DFT results

According to r2SCAN, PbSeO4 (space group P2_1/c) has an E_form of -1.04 eV/atom. In the lab, it shows a formation enthalpy of -148 kcal/mol (single crystal, 298 K).
According to HSE06, CaRuBN (space group P4/nmm) (remark: doubtful: it includes the strain energy of another functional's geometry) has an E_form of -0.67 eV/atom.
At the r2SCAN level, SrMg5In6 intermetallic (space group Cmmm) shows an E_form of -0.19 eV/atom.
At the PET-OMAD-S (machine-learned potential) level, the cadmium bismuth chloride Cd2BiCl (space group R3m) shows an E_form of -0.18 eV/atom.